| crystal | symmetry | theory | result |
|---|---|---|---|
| orthorhombic O₄PbSr₃ | #38 | r²SCAN | cell volume 278.5 Å³; number of formula units Z 2 |
| hexagonal AlBNP | #187 | r2SCAN+rVV10 | cell volume 59.21 Å³; number of atoms in the cell 4 |
| Ba2Zn2Pt2F3 | P4/nmm | r²SCAN | cell volume (Z = 2) 345.1 Å³; volume per atom 19.17 Å³ |
| trigonal Al₂GaP₃ | #156 | PW91 | cell volume 127.3 Å³; number of atoms in the cell 6 |
| Si4SnGe3 | Pm | GFN1-xTB (tight binding) | cell volume 191.0 Å³; number of formula units Z 1 |
| tetragonal ordered Sc₀.₈Al₀.₂N | #87 | MACE-MPA-0 (machine-learned potential) | cell volume 218.0 Å³; number of atoms in the cell 20; volume per atom 10.90 Å³ |
| orthorhombic AsNV₃ | #63 | r2SCAN+rVV10 | cell volume (20 atoms) 240.0 Å³ |
| rhombohedral BaMn₆N₆Sr₂ | #148 | r2SCAN+rVV10 | cell volume (hexagonal axes) 634.9 Å³; number of atoms in the cell 45 |